Compound & Symmetry & Functional & Result \\
\hline
Au$_3$CaBa & Cmcm & DFT (r2SCAN) & cell volume 542.8 Å³; number of formula units Z 4 \\
PdTiSi & Pnma & vdW-DF3-opt1 & cell volume (12 atoms) 175.3 Å³; volume per atom 14.61 Å³ \\
As$_4$S$_2$Se$_2$Br$_3$Cl & Pm & PBE+D3(BJ) & cell volume 288.8 Å³; number of atoms in the cell 12; volume per atom 24.06 Å³ \\
LiCl & P63mc & DFT-PBEsol & cell volume 80.53 Å³; number of formula units Z 2 \\
Zn$_2$AgBa & R-3m & DFT (LDA) & cell volume (hexagonal axes) 283.0 Å³; number of atoms in the cell 12; volume per atom 23.58 Å³ \\
GaNi$_2$Zn & Fm-3m & AM05 & cell volume 186.0 Å³; number of atoms in the cell 16; volume per atom 11.63 Å³ \\
CsRbHOCl & Cm & hybrid DFT (HSE06) & cell volume 277.4 Å³; number of atoms in the cell 10 \\
YZnInO4 & R3m & hybrid DFT (HSE06) & cell volume (hexagonal axes) 285.0 Å³; number of formula units Z 3 \\
Bi$_2$Ba$_5$OSe & P4/mmm & DFT (r2SCAN) & cell volume (9 atoms) 343.1 Å³; volume per atom 38.13 Å³ \\
Am3SbO3 & C2/m & DFT (r2SCAN) & cell volume (28 atoms) 566.2 Å³; volume per atom 20.22 Å³ \\
LaHCl & R-3m & r2SCAN+rVV10 & cell volume (hexagonal axes) 400.5 Å³; number of formula units Z 6 \\
AuAgY$_2$Ba$_2$Se$_2$Te$_4$ & Amm2 & DFT-PBEsol & cell volume 691.2 Å³; number of formula units Z 2 \\
Ga2Sb2Se3Te3 & P2/m & rVV10 & cell volume 286.0 Å³; number of atoms in the cell 10 \\
BaSiP$_2$ & C2/c & DFT (r2SCAN) & cell volume (64 atoms) 1590 Å³; volume per atom 24.84 Å³ \\
yttrium orthoaluminate (YAlO$_3$) & I4/mcm & PBEsol+D3(BJ)-ATM & cell volume (20 atoms) 196.6 Å³ \\
Cu$_3$KCs$_2$AsP & R3m & MACE-MPA-0 (machine-learned potential) & cell volume (hexagonal axes, Z = 3) 733.7 Å³ \\
Ni$_3$PtCa$_2$P$_4$ & P-4m2 & PET-OMat-S (machine-learned potential) & cell volume 152.0 Å³; number of atoms in the cell 10 \\
BiKCsF$_6$ & P3m1 & hybrid DFT (HSE06) & cell volume 177.0 Å³; number of formula units Z 1; volume per atom 19.67 Å³ \\
VZr$_2$HfN$_4$ & Cm & MACE-MPA-0 (machine-learned potential) & cell volume 180.6 Å³; number of atoms in the cell 16; volume per atom 11.28 Å³ \\
ZrSrLi$_2$Cl$_8$ & P-1 & r2SCAN+rVV10 & cell volume (Z = 1) 311.0 Å³; volume per atom 25.92 Å³ \\
hexagonal GaInO$_3$ & P6$_3$/mmc & PET-OMat-S (machine-learned potential) & cell volume 120.1 Å³; number of formula units Z 2 \\
Ti3Ru2Ga & P4/mmm & MACE-MPA-0 (machine-learned potential) & cell volume 90.17 Å³; number of atoms in the cell 6 \\
Ni$_2$TiCa & P4/mmm & DFT (LDA) & cell volume (Z = 1) 61.00 Å³ \\
Rh$_5$Te & P4/nmm & DFT (r2SCAN) & cell volume 208.6 Å³; number of formula units Z 2 \\